Simulation summary

Ti₂NbC (C2/m) | r2SCAN meta-GGA | number of 3d electrons per titanium atom in filled states: 2.8 | occupied Ti 3d band center relative to the Fermi level: -2.20 eV | number of 4d electrons per niobium atom in filled states: 4.4 | occupied Nb 4d band center relative to the Fermi level: -1.47 eV | number of 2p electrons per carbon atom in filled states: 3.3 | occupied C 2p band center relative to the Fermi level: -3.51 eV
trigonal SnS₂(0001)/6H SiC(0001)B interface | r2SCAN+rVV10 | work of interfacial separation: 1.00 J/m^2 | shortest distance across the interface: 1.84 Å | dipole-induced potential shift at the interface: 1.06 eV
Cs₂Cu₃ZrF₁₂ (R-3m) | r2SCAN meta-GGA | spontaneous magnetization: 0.039 T
ZrNbAlGa₃ (R3m) | DFT (PBEsol) | formation energy from the elements: -0.4 eV atom⁻¹
ZrAgAl (Imma) | PET-MAD-S 1.6 (machine-learned potential) | lowest optical phonon frequency at Γ (imaginary shown as negative): 85.77 1/cm
ScOCl (Pmmn), Ni on the Sc site | r2SCAN+rVV10 with HSE06 band edges (remark: further charges may be stable) | PL FWHM (300 K, electron capture, initial charge 0): 0.60 eV
LiAsSe2 (Cc) | r2SCAN meta-GGA | ε_∞: 9.40 | ionic dielectric constant: 5.92 | refr. index: 3.07 | linear birefringence: 0.656 | electronic zero-frequency reflectivity R(0): 0.258 | α_el: 16.0 Å³ per formula unit
ScGeO (P4/nmm) | r2SCAN meta-GGA | intraband plasma frequency: 6.60 eV | Fermi-surface rms average of v_F: 12.1 ×10⁵ m/s | ρ·λ: 14.4 ×10⁻¹⁶ Ω m² | lowest plasma frequency ω_p: 0.98 eV | maximum Drude plasma frequency: 8.06 eV | resistivity–mean free path product along the best axis: 9.68 ×10⁻¹⁶ Ω m²
I222 Ag2BaSnSe4(010) on F-43m GaAs(111)B | r2SCAN+rVV10 with HSE06 band edges | ΔE_v (Ag₂BaSnSe₄ relative to GaAs): 0.841 eV | ΔE_c (Ag₂BaSnSe₄ relative to GaAs): 0.408 eV
TlLuS2 (P63/mmc) | r2SCAN+rVV10 shifted to the HSE06 gap | static refractive index n(0): 2.63 | ε_∞: 6.91 | refractive index n (λ = 589 nm): 2.81 | Δn(λ → ∞): 0.091 | birefringence value (Δn) at λ = 589 nm: 0.106 | direct absorption onset at α = 1 μm⁻¹: 3.19 eV
ErRhGa (Pnma) | r2SCAN meta-GGA | density of states at the Fermi level: 0.53 per eV per atom
SrAl₃Ge₃ (R-3) | r2SCAN meta-GGA | zz component of the Sr electric-field-gradient tensor in its principal axis system: -1.79 ×10²¹ V/m² | EFG asymmetry parameter η at the Sr site: 0.00 | Sr NQCC (absolute value): 13.2 MHz | Sr NQR frequency ν_NQR (highest line): 2.20 MHz | zz component of the Al electric-field-gradient tensor in its principal axis system: 0.25 ×10²¹ V/m² | EFG asymmetry parameter η at the Al site: 0.47
CsLaCuTe₃ (Cmcm) | optB86b-vdW | magnetic moment per atom: 0.0 μB per atom
Cs₂Hg₃I₈ (Cm) | r2SCAN+rVV10 and r2SCAN | maximum longitudinal piezoelectric modulus e: 0.28 C m⁻² | maximum shear piezoelectric charge constant: 19.1 pC/N | highest e_31,f under substrate clamping: 0.18 C m⁻² | maximum harvesting FOM (e_31,f)²/(ε_0ε_r): 0.38 GPa
YB4 (P4/mbm) | r2SCAN meta-GGA | TCR at 300 K: 0.48 % per K | specific electrical resistance at 77 K: 1.6 μΩ cm | 300 K resistivity of a 8 nm line along the most conductive of the three axes: 34 μΩ cm | current-weighted electron mean free path at 300 K: 19 nm | Drude scattering time τ at 300 K: 23 fs | electronic thermal conductivity LσT at 300 K (Wiedemann–Franz): 39 W/(m K)
CaIn (Pm-3m) | r2SCAN meta-GGA | average volume of calcium atoms by Bader partitioning: 15.6 Å^3 | average volume of indium atoms by Bader partitioning: 41.0 Å^3
MnRh₂O₆ (P4₂/mnm) | r2SCAN+U | interband ε_2 at 3 eV: 7.6 | interband ε_2 at 5 eV: 9.1
HfGeO4 (I41/amd) | HSE06 hybrid DFT | computed E_g: 6.3 eV
YbHg3 (P63/mmc) | r2SCAN meta-GGA | density of states at the Fermi level: 0.54 per eV per atom
Ca₂YNi₄Ga₂ (C2/m) | r2SCAN meta-GGA | nearest-neighbour bond length d(Ni–Ga): 2.40 Å | nearest-neighbour bond length d(Y–Ni): 2.80 Å | nearest-neighbour bond length d(Ca–Ni): 2.87 Å
Sc₂PtAuGe₂ (P3m1) | PBEsol with spin–orbit coupling | TCR at 300 K: 0.36 % per K | specific electrical resistance at 77 K: 4.7 μΩ cm | 300 K resistivity of a 8 nm line along the most conductive of the three axes: 43 μΩ cm | current-weighted electron mean free path at 300 K: 8.9 nm | Drude scattering time τ at 300 K: 14 fs | electronic thermal conductivity LσT at 300 K (Wiedemann–Franz): 27 W/(m K)
Ca2LaAg3 (Cmmm) | r2SCAN meta-GGA | mean net atomic charge of Ca from Bader analysis: 1.34 e | mean net atomic charge of La from Bader analysis: 1.27 e | mean net atomic charge of Ag from Bader analysis: -1.32 e
Sb₂AsS₂ (C2/m), Rh on the Sb site (3-fold site), 1/12 substitution | rev-vdW-DF2 | DOS within ~0.4 eV of E_F: 0.076 states/eV per atom
AgZnGa (P3m1), Ge substituting for Ga, 1 in 9 | DFT-LDA (remark: doubtful) | DOS within ~0.4 eV of E_F: 0.329 states/eV per atom
Al₂CrS₄ (I-4) | HSE06 hybrid DFT | computed E_g: 2.5 eV
amorphous Si34Sn7Te59 | r2SCAN+rVV10 (remark: a learned potential made the glass) | mass per unit volume: 4.540 g/cm3 | elastic modulus (E): 21.886 GPa | mean coordination number: 2.820 | bond length (mean): 2.589 Å | formation energy per atom (E_form): 0.001 eV atom⁻¹
LiNb3O8 (P21/c) | r2SCAN meta-GGA | specific heat at constant volume at 298 K: 0.542 J/g·K
SbN (C2/m) | HSE06+D3(BJ) | computed lowest direct bandgap: 2.518 eV
BaAg₂SbAs (P4/nmm) | r2SCAN+rVV10 | barium 5d density of states at the Fermi energy per eV per barium atom: 0.21 | silver 4d density of states at the Fermi energy per eV per silver atom: 0.14 | antimony 5s density of states at the Fermi energy per eV per antimony atom: 0.011 | antimony 5p density of states at the Fermi energy per eV per antimony atom: 0.78 | arsenic 4s density of states at the Fermi energy per eV per arsenic atom: 0.037 | arsenic 4p density of states at the Fermi energy per eV per arsenic atom: 0.63
BaPtCuGa (R3m) | r2SCAN meta-GGA | intraband plasma frequency: 4.99 eV | Fermi-surface rms average of v_F: 6.42 ×10⁵ m/s | ρ·λ: 14.2 ×10⁻¹⁶ Ω m² | lowest plasma frequency ω_p: 2.40 eV | maximum Drude plasma frequency: 5.87 eV | resistivity–mean free path product along the best axis: 10.8 ×10⁻¹⁶ Ω m²
NaZnP (P4/nmm), Zn on the P site | HSE06 hybrid DFT | transition level ε(2+/+) measured from the VBM: 0.05 eV | transition level ε(2+/+) measured down from the CBM: 1.71 eV | transition level ε(+/0) measured from the VBM: 0.51 eV | donor ionization energy (+/0): 1.25 eV | acceptor ionization energy (0/-): 1.06 eV | transition level ε(0/-) measured down from the CBM: 0.71 eV
ThNCl (P4/nmm), T = 600 K | r2SCAN meta-GGA | κ_L along a: 5.5 W/(m K) | lattice thermal conductivity along [010]: 5.5 W/(m K) | κ_ph ∥ c: 0.94 W/(m K)